formula, method, result
Fm-3m Ag (110) on top of Cmc2_1 HfGeTe4 (010), r²SCAN+rVV10, smallest cross-interface atomic separation 2.75 Å; interfacial dipole energy -0.378 eV
Pm-3m TmMg (110) on top of R-3m Bi2Se3 (0001), r²SCAN+rVV10, smallest cross-interface atomic separation 2.49 Å; interfacial dipole energy -1.01 eV
P-43m Cu3TaS4 (110) on top of R3c BiFeO3 (11-20), r²SCAN+rVV10, smallest cross-interface atomic separation 1.89 Å
"P6_3/mmc Pt2Si3 (0001) on top of P-3m1 CaMg2As2 (0001), fit 2", r²SCAN+rVV10, smallest cross-interface atomic separation 2.46 Å; interfacial dipole energy 1.35 eV
Pnma IrSi (101) on top of I4/mmm Ba2SnO4 (001), r²SCAN+rVV10, smallest cross-interface atomic separation 1.73 Å; interfacial dipole energy 4.18 eV
P2_1/m Y2S3 (10-1) on top of Fd-3m Si (100), r²SCAN+rVV10, smallest cross-interface atomic separation 2.20 Å
P6_3/mmc Pt2Si3 (0001) on top of I4/mmm Ca4Bi2O (001), r²SCAN+rVV10, smallest cross-interface atomic separation 2.87 Å; interfacial dipole energy 0.97 eV
P-3m1 PtSe2 (0001) on top of P6_3mc ZnS (0001)A [4H polytype], r²SCAN+rVV10, smallest cross-interface atomic separation 3.12 Å; interfacial dipole energy 0.0864 eV
P-62m Pd2Si(0001) on P-3m1 MgO2H2(0001), r²SCAN+rVV10, smallest cross-interface atomic separation 2.56 Å; interfacial dipole energy 1.30 eV
Pm-3m AuZn (100) on top of P2_1 HfZrO4 (001) [ferroelectric hafnia (100)], r²SCAN+rVV10, smallest cross-interface atomic separation 2.01 Å; interfacial dipole energy 0.39 eV
Pm-3m YAg (110) on top of Pnma ScAlO3 (001), r²SCAN+rVV10, smallest cross-interface atomic separation 2.23 Å; interfacial dipole energy 0.117 eV
R-3m MoB2 (01-12) on top of R-3m Bi2Se3 (0001), r²SCAN+rVV10, smallest cross-interface atomic separation 2.02 Å; interfacial dipole energy -0.71 eV
Fm-3m Ag (110) on top of Cmcm Al2TiO5 (010), r²SCAN+rVV10, smallest cross-interface atomic separation 2.26 Å; interfacial dipole energy -0.52 eV
Fm-3m ScSe(100) on I4/mmm Na2HgO2(001), r²SCAN+rVV10, smallest cross-interface atomic separation 1.76 Å; interfacial dipole energy 0.09 eV
I4_1/amd Zr9S2 (110) on top of Fddd RuAl2 (111), r²SCAN+rVV10, smallest cross-interface atomic separation 2.44 Å; interfacial dipole energy -0.74 eV
Fd-3m LaRu2 (111) on top of P6_3mc BeO (0001)A, r²SCAN+rVV10, smallest cross-interface atomic separation 2.22 Å; interfacial dipole energy 0.15 eV
P-3m1 Ta2C(01-11) on Pnma NdScO3(100), r²SCAN+rVV10, smallest cross-interface atomic separation 1.99 Å; interfacial dipole energy 1.88 eV
Pnma PtSi(100) on 4H SiC(0001)A, r²SCAN+rVV10, smallest cross-interface atomic separation 1.86 Å; interfacial dipole energy 1.26 eV
I4/mmm In(101) on C2/m AlNbO4(001), r²SCAN+rVV10, smallest cross-interface atomic separation 2.87 Å; interfacial dipole energy 0.36 eV
P6_3/mmc Nb2AlC (0001) on top of Pnma SrTa2O6 (100), r²SCAN+rVV10, smallest cross-interface atomic separation 1.98 Å; interfacial dipole energy 1.14 eV
Cmcm ZrSi (010) on top of I4_1/amd NbBO4 (110), r²SCAN+rVV10, smallest cross-interface atomic separation 1.73 Å; interfacial dipole energy -1.05 eV
P6_3/mcm Ti5Si3 (10-10) on top of Pnma Ca2SiO4 (010), r²SCAN+rVV10, smallest cross-interface atomic separation 1.98 Å; interfacial dipole energy 2.54 eV
P-3m1 Sb2Te(0001) on I4/mmm Bi2O2Se(103), r²SCAN+rVV10, smallest cross-interface atomic separation 3.15 Å
"I4_1/amd YSi2 (001) on top of P4/nmm LaCuOSe (101), fit 3", r²SCAN+rVV10, smallest cross-interface atomic separation 2.14 Å; interfacial dipole energy 0.434 eV
Fm-3m ZrN (100) on top of P4/nmm AgLaOS (001), r²SCAN+rVV10, smallest cross-interface atomic separation 2.23 Å; interfacial dipole energy -1.88 eV
Pm-3m AuZn(100) on Pnma NiSi(111), r²SCAN+rVV10, smallest cross-interface atomic separation 2.34 Å
Cmcm HfGe2 (001) on top of P4_2/mnm ZnF2 (100), r²SCAN+rVV10, smallest cross-interface atomic separation 1.98 Å; interfacial dipole energy -0.615 eV
Im-3m Mo (100) on top of R-3c GaF3 (01-12), r²SCAN+rVV10, smallest cross-interface atomic separation 2.17 Å; interfacial dipole energy -3.36 eV
Fm-3m NbN(100) on Aea2 Si2CN4(100), r²SCAN+rVV10, smallest cross-interface atomic separation 1.78 Å; interfacial dipole energy -2.00 eV
Fm-3m Au(111) on P63/mmc Na3P(10-10), r²SCAN+rVV10, smallest cross-interface atomic separation 2.56 Å; interfacial dipole energy 2.81 eV
P3_121 AlPO4 (0001) on top of R-3m Ba3As2O8 (0001), r²SCAN+rVV10, smallest cross-interface atomic separation 1.80 Å
P2_12_12 Pd7Se4 (010) on top of P2_1/m TiS3 (101), r²SCAN+rVV10, smallest cross-interface atomic separation 2.29 Å